Computed values

[r2SCAN] Sn₂Ni₂Gd [P4/nmm, tetragonal]: volume scaling exponent of the magnetic moment = 0.04, incompressibility K = 108 GPa
[r2SCAN] Co₂CsS₂ [I4/mmm, tetragonal]: volume scaling exponent of the magnetic moment = -0.03, incompressibility K = 48.8 GPa
[r2SCAN] Ti5Al [Cmmm]: volume scaling exponent of the magnetic moment = 4.33, incompressibility K = 109 GPa
[r2SCAN] V6AuSn [Amm2]: volume scaling exponent of the magnetic moment = 2.48, incompressibility K = 137 GPa
[r2SCAN] Pd₆Fe₂B [Fm-3m, cubic]: volume scaling exponent of the magnetic moment = 0.16, incompressibility K = 177 GPa
[r2SCAN] ZnCa₈Sr₂ [C2/m, monoclinic]: volume scaling exponent of the magnetic moment = -0.34, incompressibility K = 16.4 GPa
[r2SCAN+U] tetragonal spinel Mn₂CuO₄: volume scaling exponent of the magnetic moment = 0.52, incompressibility K = 161 GPa [measured: Mn2CuO4 (Fd-3m): bulk modulus = 198 GPa]
[r2SCAN] Ni₃CoY₄ [Pmm2, orthorhombic]: volume scaling exponent of the magnetic moment = 1.53, incompressibility K = 71.6 GPa